First-principles data

Formula	Space group	Case	Functional	Remark	Result
Y₂AuSi	Amm2, no. 38	-	r2SCAN	-	EFG tensor eigenvalue V_zz for Si -1.81 ×10²¹ V/m²; electric field gradient asymmetry η at the silicon nucleus 0.47
Ir2Zn3Ga	C2/c	-	r2SCAN	-	CIELAB lightness L* 72; CIE a* 4; b* coordinate in CIELAB colour space 5; metric chroma C*_ab 6
CaAg₄Ga	F4̄3m, no. 216	-	r2SCAN	-	EFG tensor eigenvalue V_zz for Ca 0.00 ×10²¹ V/m²; EFG tensor eigenvalue V_zz for Ag -9.07 ×10²¹ V/m²; electric field gradient asymmetry η at the silver nucleus 0.00; EFG tensor eigenvalue V_zz for Ga 0.00 ×10²¹ V/m²
Ca₅P₃H	P6₃/mcm, no. 193	-	r2SCAN	-	E_above_hull 0.0 meV per atom; cohesive energy (E_coh) 3.81 eV atom⁻¹; density 2.53 g/cm^3
C₈H₅MnO₃	P2₁/c, no. 14	-	r2SCAN+rVV10	-	manganese 3d occupation number per atom 5.9; manganese 3d band centre (filled states only, valence band top at zero) -1.35 eV; hydrogen 1s occupation number per atom 0.7; hydrogen 1s band centre (filled states only, valence band top at zero) -6.35 eV; carbon 2p occupation number per atom 2.6; carbon 2p band centre (filled states only, valence band top at zero) -4.90 eV
MgAgAu₂	Fm3̄m, no. 225	-	r2SCAN	-	unscreened Drude plasma energy 8.62 eV; plasmonic figure of merit −ε′/ε″ at 633 nm 2.1; total solar absorptance of an opaque surface 15 %; visible light transmission (VLT) through a 10 nm film 32 %; mean ε2 over 800–2500 nm (interband only, no Drude term) 20
Bi₄GeSe₇	P3̄m1, no. 164	-	GW (G₀W₀@r2SCAN)	-	computed E_g 0.89 eV
cubic CaTiO₃	Pm3̄m, no. 221	O 1s core-level photoemission	HSE06	-	core-level binding energy referenced to the VBM 526.54 eV
HgGaAlSiAs₄	Pc, no. 7	-	HSE06	-	average volume per atom 23.4 Å³/atom
LaMnAgSi2	I-4m2	-	r2SCAN	-	silver 4d occupation number per atom 9.7; occupied Ag 4d band center relative to the Fermi level -5.80 eV; silicon 3p occupation number per atom 3.2; occupied Si 3p band center relative to the Fermi level -3.17 eV
LuTi2N2	Immm	(001) surface	r2SCAN	-	E_vac − E_F 2.43 eV
Y₄TiSi₂O₉F₆	Cmcm, no. 63	Vac_Ti× defect, at the Ti-rich extreme	r2SCAN	-	ΔM_net 0.0 Bohr magnetons
Ti₃W	Pm3̄n, no. 223	-	r2SCAN	-	density 8.201 g/cm^3; mean NN distance 2.625 Å; a 5.099 Å; mean bond length between the Ti site and its 14 nearest neighbours 2.963 Å
HfTi₂GeC₄	P3m1, no. 156	-	GLLB-SC	doubtful	reciprocal of the direction-averaged inverse hole effective mass 1.462 m_0
Cu2MnHfS4	Pc	-	r2SCAN+rVV10	-	energy above the convex hull of competing phases 7 meV per atom
ZrPd₆Ag	P4/mmm, no. 123	-	r2SCAN	-	Fermi-level density of states 0.62 per eV per atom